With r²SCAN+U+rVV10, we obtain for monoclinic Ba2MnBr6 (space group P21/c) a unit-cell volume of 577.1 Å³ and a number of formula units Z of 2.

Calculations on tetragonal CuGa5Te8 (space group P-42m) with PET-OMat-S+D3(BJ) (machine-learned potential) yield a unit-cell volume (14 atoms) of 411.9 Å³ and a volume per atom of 29.42 Å³.

With r²SCAN+rVV10, we obtain for K3HSe2O8 (space group C2/c) a unit-cell volume (Z = 4) of 833.8 Å³.

With PET-OMat-S (machine-learned potential), we obtain for rhombohedral Hf5Tl2N3 (space group R-3m) a unit-cell volume (hexagonal axes) of 482.0 Å³ and a number of atoms in the cell of 30.